Calculated properties

When TaFeAs (space group No. 62) is calculated with r2SCAN, the ρ is 12.4 g/cm3.
We ran r2SCAN+rVV10 on non-crystalline 48.4SnO2-13.7Ga2O3-27.3ZnO-10.6Al2O3 (mol%) (remark: a learned potential made the glass) and found that its mass density is 5.64 g/cm3.
We ran r2SCAN on Co3Ge (space group Cmcm) and found that its ρ is 9.17 g/cm3, its E_compound − E_competing phases is 60 meV per atom, its cohesive energy (E_coh) is 4.51 eV/atom and its electronic density of states at the Fermi level N(EF) is 0.55 per eV per atom.
We ran r2SCAN on half-Heusler MgAgSb and found that its ρ is 6.12 g/cm3, its E_compound − E_competing phases is 20 meV per atom, its cohesive energy (E_coh) is 2.64 eV/atom and its electronic density of states at the Fermi level N(EF) is 0.13 per eV per atom.
We ran r2SCAN+rVV10 on CoGeMoSe6 (space group No. 1) and found that its ρ is 5.64 g/cm3, its E_compound − E_competing phases is 66 meV per atom, its cohesive energy (E_coh) is 3.88 eV/atom and its electronic density of states at the Fermi level N(EF) is 0.21 per eV per atom.
We ran r2SCAN+rVV10 on amorphous Ge39Se33S28 (remark: a learned potential made the glass) and found that its mass density is 3.856 g/cm3, its elastic modulus is 22.049 GPa, its average atomic coordination is 2.737, its mean bond distance is 2.338 Å and its energy of formation ΔEf is -0.216 eV/atom.
When Mg2MoO5 (space group P-1) is calculated with r2SCAN, the ρ is 4.12 g/cm3, the E_compound − E_competing phases is 95 meV per atom and the cohesive energy (E_coh) is 5.42 eV/atom.
We ran r2SCAN on hcp Fe and found that its ρ is 7.62 g/cm3. Experimentally, it has a density of 8.28 g/cm³ (ϵ (hcp), 300 K, high-pressure phase, extrapolated to zero pressure).
When Ga2CrS4 (space group No. 82) is calculated with r2SCAN, the ρ is 3.44 g/cm3, the E_compound − E_competing phases is 118 meV per atom and the cohesive energy (E_coh) is 3.78 eV/atom. Experiment gives Ga2CrS4 (spinel, Fd-3m) a density of 4.31 g/cm³ (X-ray density).
When Fe6BP2 (space group No. 189) is calculated with revTPSS, the ρ is 7.45 g/cm3 and the electronic density of states at the Fermi level N(EF) is 0.55 per eV per atom.
We ran r2SCAN on amorphous Fe69Ta16C10B5 (remark: a learned potential made the glass) and found that its mass density is 9.655 g/cm3, its average atomic coordination is 11.95, its mean bond distance is 2.577 Å and its energy of formation ΔEf is 0.122 eV/atom.
We ran r2SCAN on Ac3ZnGe (space group No. 12) and found that its ρ is 7.99 g/cm3.
We ran r2SCAN on YAlN2 (space group Fdd2) and found that its ρ is 4.71 g/cm3 and its cohesive energy (E_coh) is 5.86 eV/atom.
We ran r2SCAN+rVV10 on amorphous Sb35Se35Te30 (remark: a learned potential made the glass) and found that its mass density is 5.492 g/cm3, its elastic modulus is 19.354 GPa, its mean bond distance is 2.746 Å and its energy of formation ΔEf is -0.097 eV/atom.
When AuIn2 (space group No. 11) is calculated with r2SCAN (remark: elastically unstable), the ρ is 10.5 g/cm3. Measurements on AuIn2 (Fm-3m) find a density of 10.3 g/cm³.
We ran r2SCAN+U on AlVO3 (space group No. 148) and found that its ρ is 4.48 g/cm3 and its E_compound − E_competing phases is 24 meV per atom.
When HfTaAlC (space group No. 187) is calculated with r2SCAN+rVV10, the ρ is 10.92 g/cm3, the E_compound − E_competing phases is 38 meV per atom, the cohesive energy (E_coh) is 7.32 eV/atom and the electronic density of states at the Fermi level N(EF) is 0.32 per eV per atom.
When non-crystalline 84TiO2·16ZrO2 is calculated with r2SCAN+rVV10 (remark: a learned potential made the glass), the mass density is 4.28 g/cm3.
When non-crystalline Si0.59Ba0.28Mg0.13O0.746N0.563 is calculated with r2SCAN+rVV10 (remark: a learned potential made the glass), the mass density is 3.85 g/cm3.
We ran r2SCAN+rVV10 on non-crystalline Ga12Te14Se74 (remark: a learned potential made the glass) and found that its mass density is 4.66 g/cm3.
We ran r2SCAN on SmAgUO5 (space group P-1) and found that its ρ is 8.02 g/cm3 and its E_compound − E_competing phases is 40 meV per atom.
We ran r2SCAN on Rh4CoNiZn6 (space group No. 139) and found that its ρ is 9.876 g/cm3, its ⟨dNN⟩ is 2.545 Å, its unit-cell parameter a is 4.208 Å, its lattice parameter c is 17.50 Å and its average of the 8 shortest interatomic distances from the Co site is 2.516 Å.
We ran a learned potential on amorphous Al45Si44Sc11 oxynitride with 30% N and found that its mass density is 2.908 g/cm3, its number of atoms per unit volume is 83.268 atoms/nm³ and its average coordination number of the cations is 4.317.
When Ta2WTi2 (space group No. 107) is calculated with r2SCAN, the ρ is 12.47 g/cm3, the ⟨dNN⟩ is 2.783 Å, the unit-cell parameter a is 3.211 Å, the lattice parameter c is 16.57 Å and the average of the 8 shortest interatomic distances from the Ti site is 2.830 Å.
We ran r2SCAN on K2SiS4 (space group No. 2) and found that its ρ is 2.07 g/cm3, its E_compound − E_competing phases is 5 meV per atom and its cohesive energy (E_coh) is 3.71 eV/atom.
When FeHf2ZrN5 (space group No. 8) is calculated with r2SCAN, the ρ is 8.93 g/cm3, the E_compound − E_competing phases is 28 meV per atom, the cohesive energy (E_coh) is 6.67 eV/atom and the electronic density of states at the Fermi level N(EF) is 0.04 per eV per atom.
When Co2Sb2O5 (space group No. 2) is calculated with r2SCAN+U+rVV10, the ρ is 5.29 g/cm3 and the E_compound − E_competing phases is 113 meV per atom.
We ran PBEsol on Cu3Ge (space group No. 221) and found that its ρ is 8.916 g/cm3, its ⟨dNN⟩ is 2.588 Å, its unit-cell parameter a is 3.660 Å and its average of the 12 shortest interatomic distances from the Cu site is 2.588 Å.
We ran r2SCAN on Ti6Nb2Mo (space group P-3m1) (remark: elastically unstable) and found that its ρ is 6.12 g/cm3.
We ran r2SCAN on a-Fe40Co30B30 (remark: a learned potential made the glass) and found that its mass density is 7.53 g/cm3.
When GeSi2Te5 (space group No. 14) is calculated with r2SCAN+rVV10, the ρ is 4.99 g/cm3, the cohesive energy (E_coh) is 3.32 eV/atom and the electronic density of states at the Fermi level N(EF) is 0.08 per eV per atom.
We ran r2SCAN on Ba2IrAu (space group No. 11) and found that its ρ is 8.46 g/cm3, its E_compound − E_competing phases is 37 meV per atom, its cohesive energy (E_coh) is 4.17 eV/atom and its electronic density of states at the Fermi level N(EF) is 0.72 per eV per atom.